First-principles data

CrMoCN (P3m1); DFT (PBEsol) (remark: without LO-TO splitting); top optical phonon: 715 cm⁻¹
N0.5714Si0.4286 glass, S_N, site-mean value, ε_F = 0 at VBM, with orthorhombic S8 and molecular N2 as reservoirs; DFT (r2SCAN) (remark: the same calculation in HSE06 failed its lab check in oxides; a learned potential made the glass; a lower structure may be missing); formation energy (charge +2): 2.03 eV; formation energy (charge +1): 1.69 eV; formation energy (charge 0): 3.54 eV; formation energy (charge -1): 5.87 eV